At the r2SCAN with spin–orbit coupling level, Ca3Al2As4 in C2/c shows a undoped Seebeck coefficient (900 K) of 296 μV/K. According to r²SCAN, CaIrGa2Al2 in Pmma has an absorption of a small sphere in water (400 to 700 nm) of 9.3 μm²/μm³ and an absorption of a small sphere in water (700 to 1350 nm) of 5.0 μm²/μm³. According to r2SCAN+rVV10, a cubic tantalum nitride (100)/tetragonal Hf5Te4(110) stack has a work of separation of 1.42 J/m², a shortest distance across of 2.15 Å and a contact potential of -0.50 eV. At the r²SCAN level, CoPd12Pt3 in P4/mmm shows a volume of 15 Å³ per atom. According to r²SCAN, BiCu2AlSe4 in I-42m has a powder d of 37.4 pm/V, a largest d with pump and harmonic polarised alike of 51.1 pm/V and a Miller ratio of 0.056 pm/V. At the GGA-PBEsol level, La2Al2TeSe3 in Pm shows a lowest optical phonon at the zone centre (negative if imaginary) of 78.29 cm⁻¹. According to HSE06 with spin–orbit coupling, In5As3Se3 in Pmm2 has a undoped conductivity over relaxation time (a, 600 K) of 0.0015 ×10¹⁸ per Ω m s, a undoped conductivity over relaxation time (a, 900 K) of 0.042 ×10¹⁸ per Ω m s, a undoped conductivity over relaxation time (b, 600 K) of 0.0011 ×10¹⁸ per Ω m s, a undoped conductivity over relaxation time (b, 900 K) of 0.030 ×10¹⁸ per Ω m s, a undoped conductivity over relaxation time (c, 600 K) of 0.0010 ×10¹⁸ per Ω m s and a undoped conductivity over relaxation time (c, 900 K) of 0.029 ×10¹⁸ per Ω m s. According to r2SCAN+U, EuUO3 in Pnma has a sizes of spin moments (with spin-orbit coupling, Eu) of 6.62 μB, a sizes of spin moments (with spin-orbit coupling, U) of 1.64 μB and a net spin moment (with spin-orbit coupling) of 8.88 μB per formula unit. According to r²SCAN, CaGd2O4 in Cmcm has an energy above hull of 92 meV/atom, a cohesive energy of 6.56 eV/atom and a density of 6.76 g/cm³. According to r2SCAN+SOC, ScZrP2 in I41/amd has a volume of 19 Å³ per atom. According to PBEsol+DMFT at 600 K, RuIr3O8 in Immm has a magnetic ions' share of the states at the poorer edge of the gap by DMFT, taken as 0 if there is no gap or a wide band sets it of 0.00 %. At the r2SCAN+rVV10 level, MnScSn2Te5 in Cmc21 shows a volume of 31 Å³ per atom. According to r²SCAN, ScAsSe in Pnma has a shear modulus of 51.2 GPa, a Young's modulus of 128 GPa, a Poisson ratio of 0.25, a density of 5.56 g/cm³, a hydrostatic bulk modulus of 82.5 GPa and a universal anisotropy index of 0.43. At the r²SCAN level, LaRuAsF in P4/nmm shows a states at the Fermi level per eV per atom of its element (La 5d) of 0.98, a states at the Fermi level per eV per atom of its element (La 4f) of 0.25, a states at the Fermi level per eV per atom of its element (Ru 4d) of 0.67, a states at the Fermi level per eV per atom of its element (As 4s) of 0.010, a states at the Fermi level per eV per atom of its element (As 4p) of 0.26 and a states at the Fermi level per eV per atom of its element (F 2p) of 0.045. At the r2SCAN+rVV10 level, TlAgNpBr6 in P-31c shows a net moment of 0.3 μB per atom. According to HSEsol, Mg2Cd2Se3Te in C2 has a calculated band gap of 2.2 eV. At the r²SCAN level, Ba2NpO2(PO4)2 in C2/m shows a mean electron mass of 10.00 electron masses. According to r²SCAN, YMgPt2P2 in P63/mmc has an electrons per atom (filled shells, Y 4d) of 2.2, a band centre from the Fermi level (filled shells, Y 4d) of -3.25 eV, an electrons per atom (filled shells, Pt 5d) of 9.0, a band centre from the Fermi level (filled shells, Pt 5d) of -4.08 eV, an electrons per atom (filled shells, P 3p) of 3.9 and a band centre from the Fermi level (filled shells, P 3p) of -4.27 eV. At the r²SCAN level, iridium-193 Mössbauer spectra of La3Ir2Ga9 in Immm shows an isomer shift against Ir metal (Ir) of -0.40 mm/s. At the r²SCAN level, Sr3TaO5 in P21 shows a calculated band gap of 2.2 eV. At the r²SCAN level, BaLaPt2 in P4/mmm shows a states at the Fermi level of 0.51 per eV per atom. According to r2SCAN with spin–orbit coupling, conduction electrons in antifluorite Rb2Te has a Seebeck coefficient at 300 K (doping 1e+18 per cm³) of -346 μV/K, a Seebeck coefficient at 300 K (doping 1e+19 per cm³) of -162 μV/K and a Seebeck coefficient at 300 K (doping 1e+20 per cm³) of -45 μV/K. According to r2SCAN+DMFT at 600 K with a fixed double counting, paramagnetic, KCo2Ge2 in I4/mmm (double counting: fixed, bands: r2scan, kelvin: 600) has a paramagnet's gap by DMFT of 0.0 eV, a mass enhancement by DMFT of 1.29, an electronic heat capacity coefficient γ by DMFT, per formula unit of 8.4 mJ/(mol K²), a paramagnet's largest lasting local moment along one axis by DMFT of 0.13 μB and a largest instantaneous local moment along one axis by DMFT of 1.40 μB. At the r2SCAN+rVV10 level, TcCl4 in Pbca (at 300 K) shows a median free path (heat carriers) of 12 nm, a median speed (heat carriers) of 1.5 km/s and a median lifetime (heat carriers) of 8.5 ps. According to r2SCAN with HSE06's shift, zirconium scandium oxide glass (Sc/(Zr+Sc) = 0.24) (remark: a learned potential made the glass) has a calculated Tauc gap of 5.098 eV and a refractive index at 633 nm of 2.191. According to r2SCAN+U, NiV(BO3)2 in P-1 (remark: without LO-TO splitting) has a top optical phonon of 1220 cm⁻¹. According to r²SCAN, SrGa4Al3 in P4/mmm has a volume of 21 Å³ per atom. At the GGA-PBEsol level, Y4Co4Ga in C2/m shows a density of states within about 0.2 eV of the Fermi level of 0.985 states/eV per atom, a shear modulus (Hill average) of 30.26 GPa, a Young's modulus (Hill average) of 81.91 GPa, a Poisson's ratio (Hill average) of 0.353, a longitudinal speed of sound in a polycrystal of 4.474 km/s and a transverse speed of sound in a polycrystal of 2.130 km/s. According to PET-MAD-S 1.6 (machine-learned potential), Al2F3 in C2/m has an energy of formation of -2.7 eV per atom. According to r²SCAN, YMnRh2 in Fm-3m has an interband ε2 (3 eV) of 11 and an interband ε2 (5 eV) of 7.9. According to r²SCAN, Ti8C4N3 in C2/m has a shear modulus of 181 GPa, a Young's modulus of 438 GPa, a Poisson ratio of 0.21, a density of 5.01 g/cm³, a hydrostatic bulk modulus of 250 GPa and a universal anisotropy index of 0.00. At the r²SCAN level, the (210) surface of rock-salt RbF in Fm-3m (ending in half a plane of RbF over RbF, from the bulk band edges) shows a surface electron affinity of -0.2 eV.